{"formula": "monoclinic Rb4NiV2O6", "sg": "C2/m, no. 12", "xc": "PBE+U", "cell volume V [Å³]": 530.7, "number of formula units Z": 2, "volume per atom [Å³]": 20.41}
{"formula": "monoclinic Ru2PtNiSi4", "sg": "Pm, no. 6", "xc": "r²SCAN", "cell volume V (8 atoms) [Å³]": 108.0}
{"formula": "CdZn2S2Te", "sg": "P3m1", "xc": "r2SCAN+D3(BJ)", "volume of the unit cell (Z = 1) [Å³]": 144.3, "volume per atom [Å³]": 24.04}
{"formula": "cubic TlNi8F24", "sg": "Pm-3, no. 200", "xc": "r²SCAN", "conventional cell volume (33 atoms) [Å³]": 391.4, "volume per atom [Å³]": 11.86}
{"formula": "ZnBeSe2", "sg": "I-42d", "xc": "r²SCAN", "cell volume [Å³]": 316.3, "number of atoms in the cell": 16}
{"formula": "tetragonal ordered AgIn0.125Al0.875S2", "sg": "I-4, no. 82", "xc": "r²SCAN", "cell volume [Å³]": 1382, "number of atoms in the cell": 64}
{"formula": "Na3AsS4", "sg": "I-43m", "xc": "DFT-LDA", "conventional cell volume [Å³]": 324.9, "number of formula units Z": 2, "volume per atom [Å³]": 20.30}
{"formula": "YNi4Sn", "sg": "P6/mmm", "xc": "r²SCAN", "cell volume V (18 atoms) [Å³]": 273.1}
{"formula": "orthorhombic SrMg2O3", "sg": "Immm, no. 71", "xc": "rigid-ion Morse (force field)", "unit cell volume (Z = 2) [Å³]": 149.4, "volume per atom [Å³]": 12.45}
{"formula": "CeIrAl4Ga2", "sg": "P4/mmm", "xc": "SevenNet-l3i5 (machine-learned potential)", "cell volume (Z = 1) [Å³]": 150.4}
{"formula": "triclinic V5Pt", "sg": "P-1, no. 2", "xc": "HSE", "unit cell volume [Å³]": 79.36, "number of atoms in the cell": 6}
{"formula": "4H-carborundum", "sg": "P6_3mc, no. 186", "xc": "HSEsol", "unit cell volume (Z = 4) [Å³]": 81.44}